Calculated properties

Compound & Functional & Remark & Result & experiment \\
\hline
cubic CoAl(110) contact to orthorhombic Bi2S3(100) & r2SCAN+rVV10 with HSE06 band edges & this method failed a lab check: a barrier's change between two metals on one substrate & electron Schottky barrier -0.0527 eV; hole Schottky barrier 1.68 eV & - \\
Sn(100)–ScN(001) interface & r2SCAN+rVV10 with HSE06 band edges & - & electron Schottky barrier -0.43 eV & - \\
tetragonal Nb5Ge3(110) contact to hexagonal MgTe(11-20) & r2SCAN+rVV10 with HSE06 band edges & this method failed a lab check: a barrier's change between two metals on one substrate & electron Schottky barrier 0.96 eV; hole Schottky barrier 2.15 eV & - \\
hexagonal Nb3Se4(10-10) contact to SiO2(100) [P41212] & r2SCAN+rVV10 with HSE06 band edges & this method failed a lab check: a barrier's change between two metals on one substrate & electron Schottky barrier 3.04 eV; hole Schottky barrier 4.51 eV & - \\
Ti contact to H-terminated diamond(110) & r2SCAN with HSE06 band edges & this method failed its lab check & electron Schottky barrier 4.88 eV; hole Schottky barrier 0.42 eV & - \\
Fm-3m Au(111) on Pnma YF3(010) & r2SCAN+rVV10 with HSE06 band edges & this method failed a lab check: a barrier's change between two metals on one substrate & electron Schottky barrier 4.34 eV; hole Schottky barrier 5.98 eV & - \\
Sb(0001) on NaCl(001) (rock salt structure) & r2SCAN+rVV10 with HSE06 band edges & - & electron Schottky barrier 3.55 eV & - \\
SnO monolayer on a W(100) electrode & r2SCAN+rVV10 with HSE06 band edges & the sheet didn't stay whole; this method failed a lab check: a barrier's change between two contacts, against spectra & electron Schottky barrier 1.99 eV; hole Schottky barrier 2.00 eV & - \\
Cr3Ga on Si(110) & r2SCAN with HSE06 band edges & this method failed its lab check & electron Schottky barrier 0.57 eV; hole Schottky barrier 0.55 eV & - \\
Dy contact to 6H-SiC(000-1) & r2SCAN with HSE06 band edges & this method failed its lab check; 4f levels left out & electron Schottky barrier 1.89 eV; hole Schottky barrier 1.02 eV & - \\
amorphous AlTaO4/4H-SiC insulator-semiconductor interface & r2SCAN with hybrid band edges & a learned potential made the glass; this method failed a lab check: barrier for electrons & conduction band offset (barrier for electrons) 0.514 eV & - \\
Er3Si5 contact to ZnTe(001) & r2SCAN with HSE06 band edges & this method failed a lab check: a barrier's change between two contacts on one III–V crystal; this method failed a lab check: a barrier's change between two nitrides or other such compounds on Si or Ge; 4f levels left out & electron Schottky barrier 0.81 eV; hole Schottky barrier 1.15 eV & - \\
P6/mmm LaGa2(10-11) on F-43m InP(110) & r2SCAN+rVV10 with HSE06 band edges & this method failed a lab check: a barrier's change between two metals on one substrate & electron Schottky barrier 0.03 eV; hole Schottky barrier 1.36 eV & - \\
Pa-3 PdAs2(100) on R-3m NaLuS2(10-14) & r2SCAN+rVV10 with HSE06 band edges & this method failed a lab check: a barrier's change between two metals on one substrate & electron Schottky barrier 1.65 eV; hole Schottky barrier 1.59 eV & - \\
Ni(001)–YAlO3(100) interface & r2SCAN+rVV10 with HSE06 band edges & - & electron Schottky barrier 3.09 eV & - \\
rhombohedral PdCoO2(01-12) contact to orthorhombic LaYO3(100), lattice match 2 & r2SCAN+rVV10 with HSE06 band edges & this method failed a lab check: a barrier's change between two metals on one substrate & electron Schottky barrier 4.34 eV; hole Schottky barrier 2.01 eV & - \\
monolayer WSe2 on Ir(110) & r2SCAN+rVV10 with HSE06 band edges & this method failed a lab check: a barrier's change between two contacts, against spectra & electron Schottky barrier 0.947 eV; hole Schottky barrier 0.802 eV & - \\
body-centered cubic Mo(110) contact to hexagonal CdS(10-10) & r2SCAN+rVV10 with HSE06 band edges & this method failed a lab check: a barrier's change between two metals on one substrate & electron Schottky barrier 0.0600 eV; hole Schottky barrier 2.13 eV & - \\
tetragonal MoSi2(101) contact to tetragonal YPO4(100) & r2SCAN+rVV10 with HSE06 band edges & this method failed a lab check: a barrier's change between two metals on one substrate & electron Schottky barrier 2.97 eV; hole Schottky barrier 4.90 eV & - \\
Sc5Sn3 on AlGaN2(0001) & r2SCAN with HSE06 band edges & this method failed its lab check & electron Schottky barrier 1.79 eV; hole Schottky barrier 2.39 eV & - \\
Ti contact to CdS(0001) & r2SCAN with HSE06 band edges & this method failed a lab check: a barrier's change between two contacts on one III–V crystal; this method failed a lab check: a barrier's change between two nitrides or other such compounds on Si or Ge & electron Schottky barrier -0.375 eV; hole Schottky barrier 2.54 eV & Ti on CdS: Schottky barrier for electrons = 0.84 eV (300 K, n-type; average where reported values spread) \\
PdSi contact to AlGaSb2(001) & r2SCAN with HSE06 band edges & this method failed a lab check: a barrier's change between two contacts on one III–V crystal; this method failed a lab check: a barrier's change between two nitrides or other such compounds on Si or Ge & electron Schottky barrier 0.445 eV; hole Schottky barrier 0.403 eV & - \\
Co contact to CdTe(110) & r2SCAN with HSE06 band edges & this method failed a lab check: a barrier's change between two contacts on one III–V crystal; this method failed a lab check: a barrier's change between two nitrides or other such compounds on Si or Ge & electron Schottky barrier 0.226 eV; hole Schottky barrier 1.02 eV & Co on CdTe: Schottky barrier for electrons = 0.7 eV (single crystal, n-type, chemically etched (Br in methanol) surface, approximate, I-V) \\
C49 ZrSi2(010) contact to orthorhombic Gd3NbO7(010) & r2SCAN+rVV10 with HSE06 band edges & this method failed a lab check: a barrier's change between two metals on one substrate; 4f levels left out & electron Schottky barrier 1.85 eV; hole Schottky barrier 2.41 eV & - \\
body-centered cubic Mo(100) contact to tetragonal Ba3SiO5(001) & r2SCAN+rVV10 with HSE06 band edges & this method failed a lab check: a barrier's change between two metals on one substrate & electron Schottky barrier 2.47 eV; hole Schottky barrier 2.47 eV & - \\
tetragonal CuAl2(110) contact to cubic C(100) & r2SCAN+rVV10 with HSE06 band edges & this method failed a lab check: a barrier's change between two metals on one substrate & electron Schottky barrier 4.53 eV; hole Schottky barrier 0.77 eV & - \\
Cd(0001)–BaF2(111) interface & r2SCAN+rVV10 with HSE06 band edges & - & electron Schottky barrier 3.03 eV & - \\
ZrSe3 monolayer on a Ru(0001) electrode & r2SCAN+rVV10 with HSE06 band edges & the sheet didn't stay whole; this method failed a lab check: a barrier's change between two contacts, against spectra & electron Schottky barrier 0.124 eV; hole Schottky barrier 1.10 eV & - \\
CuPd(110) on Pb-ended PbTiO3(100) (tetragonal perovskite structure) & r2SCAN+rVV10 with HSE06 band edges & - & electron Schottky barrier 1.55 eV & - \\
PtGe2 contact to InGaAs2(110) & r2SCAN with HSE06 band edges & this method failed a lab check: a barrier's change between two contacts on one III–V crystal; this method failed a lab check: a barrier's change between two nitrides or other such compounds on Si or Ge & electron Schottky barrier 0.19 eV; hole Schottky barrier 0.33 eV & - \\
Cu(111)–LiNbO3(11−20) interface & r2SCAN+rVV10 with HSE06 band edges & - & electron Schottky barrier 0.74 eV & - \\
Sc(0001)–AlF3(11−20) interface & r2SCAN+rVV10 with HSE06 band edges & the interface didn't stay intact & electron Schottky barrier 2.80 eV & - \\